DFT results

Formula & Symmetry & Case & Functional & ΔH$_f$ [eV/atom] \\
\hline
fcc lanthanum & - & - & PBE & 0.01 \\
Y$_2$Pt$_3$Sn$_3$ & P6$_3$/mcm, #193 & without spin polarization & r2SCAN & -0.88 \\
RbNaMg$_2$F$_6$ & R3, #146 & - & PBEsol & -3.22 \\
β-cadmium uranate & - & - & r2SCAN+D4 & -2.69 \\
La2Cd3Pb3 & Pmmm & - & PBE & -0.41 \\
PbSn3O4 & P4/nmm & - & r2SCAN & -1.32 \\
barium gallate & Ama2, #40 & - & r2SCAN+U & -2.53 \\
HfMoC & R3m, #160 & - & PBEsol & -0.43 \\